DFT-r2SCAN run on intermetallic RhPdGa₂ (P4/mmm) finished: Drude plasma frequency = 6.50 eV, root mean square (RMS) electron velocity on the Fermi surface = 7.54 ×10⁵ m/s, product of resistivity and mean free path = 9.72 ×10⁻¹⁶ Ω m², minimum unscreened plasma frequency = 5.41 eV, maximum Drude plasma frequency = 8.25 eV, product of bulk resistivity and mean free path (ρ0λ) along the optimal axis = 6.47 ×10⁻¹⁶ Ω m²
DFT-r2SCAN run on half-Heusler MnPdSb finished: Drude plasma frequency = 5.61 eV, root mean square (RMS) electron velocity on the Fermi surface = 8.97 ×10⁵ m/s, product of resistivity and mean free path = 14.5 ×10⁻¹⁶ Ω m², spin polarization P of the electric current = 71 %
r2SCAN+rVV10 run on La4SeBr5 (C2/m) finished: Drude plasma frequency = 1.71 eV, root mean square (RMS) electron velocity on the Fermi surface = 3.80 ×10⁵ m/s, product of resistivity and mean free path = 83.2 ×10⁻¹⁶ Ω m², minimum unscreened plasma frequency = 0.56 eV, maximum Drude plasma frequency = 2.78 eV, product of bulk resistivity and mean free path (ρ0λ) along the optimal axis = 39.1 ×10⁻¹⁶ Ω m²
DFT-r2SCAN run on nickel telluride Ni₃Te₂ (Ibam) finished: Drude plasma frequency = 4.03 eV, root mean square (RMS) electron velocity on the Fermi surface = 3.82 ×10⁵ m/s, product of resistivity and mean free path = 12.5 ×10⁻¹⁶ Ω m², minimum unscreened plasma frequency = 3.32 eV, maximum Drude plasma frequency = 4.68 eV, product of bulk resistivity and mean free path (ρ0λ) along the optimal axis = 9.38 ×10⁻¹⁶ Ω m²